gallium aluminum selenide GaAlSe3 (R-3, no. 148) / DFT-PBEsol / unit cell volume (hexagonal axes, 30 atoms): 625.2 Å³